crystal  space group  system  theory  result
Cd4SnO5  I4  same cell size and shape as Cd4ZnO5  DFT-HSE06  theoretical band gap 1.62 eV
AgCuZrTe3  C2/m  -  r2SCAN+rVV10  elastic constant (C11) 94.2 GPa; elastic constant (C12) 26.8 GPa; elastic constant (C13) 25.9 GPa; elastic constant (C22) 83.2 GPa; elastic constant (C23) 26.3 GPa; elastic constant (C33) 63.0 GPa
NaCeIrH6  F-43m  -  DFT-r2SCAN  states at Fermi level with spin-orbit coupling 0.39 per eV per atom
LiMn10O20  C2/c  -  r2SCAN+U  bulk modulus 115 GPa